DFT results

The (0001) facet of tungsten sulfide selenide (space group P3̄m1) (terminated by S over W) was studied in r2SCAN+rVV10, where its surface energy per unit area equals 0.2 J/m2. Within DFT-r2SCAN, the (110) surface of BaLu2O4 (space group Cmcm) is found to have a surface energy per unit area of 1.0 J/m2. The (101̄0) facet of Ni₃Mg₂As (space group P6₃/mmc) (8.6 Å slab) was studied in PET-OMat-S (machine-learned potential), where its surface energy per unit area equals 1.4 J/m2. Within DFT-r2SCAN, the (301) facet of Ta₂LaNaO₇ (space group Imma) (remark: may be polar) is found to have a surface energy per unit area of 1.3 J/m2. Within DFT-r2SCAN, the (10-14) surface of Y3Ni2RhSb3 (space group P3m1) (no spin) is found to have a surface energy per unit area of 1.3 J/m2. Within DFT-r2SCAN, the (210) surface of ZrNi4Zn (space group F-43m) (no spin) is found to have a surface energy per unit area of 2.4 J/m2. Within r2SCAN+rVV10, the (110) facet of mercuric telluride (space group F4̄3m) is found to have a surface energy per unit area of 0.3 J/m2. The (112̄) facet of MgNaBO₃ (space group C2/c) was studied in r2SCAN+rVV10, where its surface energy per unit area equals 1.3 J/m2. The (110) surface of CaMg2Sb2 (space group Fdd2) was studied in r2SCAN+rVV10, where its surface energy per unit area equals 0.6 J/m2. Within rev-vdW-DF2, the (11-20) surface of Nb4AlGeC2 (space group P-6m2) (7.9 Å film) (remark: doubtful: it includes the strain energy of another functional's geometry) is found to have a surface energy per unit area of 2.7 J/m2. The (311̄) facet of TaIrSr₂O₆ (space group C2/m) was studied in DFT-r2SCAN, where its surface energy per unit area equals 1.6 J/m2. Within WC, the (010) facet of Al₂Ga₂NP₃ (space group Cm) (7.3 Å slab) (remark: doubtful: it includes the strain energy of another functional's geometry) is found to have a surface energy per unit area of 0.8 J/m2. The (110) facet of Ni₂Co₃Si₅ (space group P4/mmm) (3.9 Å slab) was studied in DFT-r2SCAN, where its surface energy per unit area equals 1.0 J/m2. The (202̄3) facet of Ti₃HgN₂ (space group P6₃/mmc) was studied in DFT-r2SCAN, where its surface energy per unit area equals 1.8 J/m2. The (110) facet of Zn₂CuRu (space group Fm3̄m) (8.3 Å slab) was studied in N12 (remark: doubtful: it includes the strain energy of another functional's geometry), where its surface energy per unit area equals 1.6 J/m2. Within DFT-r2SCAN, the (110) facet of Heusler TiCo₂Ge is found to have a surface energy per unit area of 2.2 J/m2.